DFT results

Task: estimate the EAM (force field) result for intermetallic MgFePt2 (space group P4/mmm, no. 123) (remark: doubtful: it relaxed to a cell whose proportions differ from the given one's by over 8%).
Answer: volume of the conventional unit cell 60.39 Å³, number of formula units Z 1 and volume per atom 15.10 Å³

Q: What does GGA-PBEsol give for LiAl3As2Se2 (space group P-4m2, no. 115)?
A: The volume of the conventional unit cell is 182.5 Å³ and the number of formula units Z is 1.

Task: estimate the r²SCAN+D3(BJ) result for HfTi2TaS2Te5Se (space group Pm, no. 6).
Answer: volume of the conventional unit cell (Z = 1) 309.8 Å³

Q: What does MACE-MPA-0 (machine-learned potential) give for Pb2CdSe2Te (space group P-3m1)?
A: The volume of the conventional unit cell is 176.4 Å³ and the number of atoms in the cell is 6.

Q: What does PBE+D3 give for PbZn5S6 (space group P3m1)?
A: The volume of the conventional unit cell is 258.2 Å³ and the number of formula units Z is 1.

Q: What does r²SCAN give for LiBaSb (space group P-6m2)?
A: The volume of the conventional unit cell is 96.78 Å³ and the number of formula units Z is 1.

Q: What does r²SCAN give for CdMg3S3Te (space group P3m1, no. 156)?
A: The volume of the conventional unit cell is 206.3 Å³ and the number of atoms in the cell is 8.

Q: What does r²SCAN+rVV10 give for C18H18SiSn (space group P-1, no. 2)?
A: The volume of the conventional unit cell is 812.4 Å³ and the number of formula units Z is 2.

Q: What does SCAN give for titanium nitride (TiN) (space group P6_3/mmc, no. 194)?
A: The volume of the conventional unit cell (Z = 2) is 38.00 Å³ and the volume per atom is 9.500 Å³.

Q: What does LAK give for intermetallic WAl3 (space group I4/mmm, no. 139)?
A: The volume of the conventional unit cell (Z = 2) is 120.7 Å³.

Task: estimate the GGA-PBEsol result for SiGe (space group Cc).
Answer: volume of the conventional unit cell 513.7 Å³ and number of formula units Z 12

Q: What does GGA-PBEsol give for ZrTiSi4 (space group Amm2)?
A: The volume of the conventional unit cell is 181.5 Å³, the number of formula units Z is 2 and the volume per atom is 15.12 Å³.

Q: What does optB88-vdW give for WC-type VN?
A: The volume of the conventional unit cell (2 atoms) is 17.33 Å³.

Q: What does PET-OMat-S (machine-learned potential) give for Al3PAs2 (space group I-4m2)?
A: The volume of the conventional unit cell is 271.3 Å³, the number of formula units Z is 2 and the volume per atom is 22.61 Å³.

Q: What does OFR2 give for RuRh3Al4 (space group Pmmm)?
A: The volume of the conventional unit cell is 104.8 Å³, the number of atoms in the cell is 8 and the volume per atom is 13.10 Å³.

Task: estimate the r²SCAN+rVV10 result for sodium tin antimonide (Na4SnSb3) (space group Pmm2, no. 25).
Answer: volume of the conventional unit cell 207.4 Å³ and number of atoms in the cell 8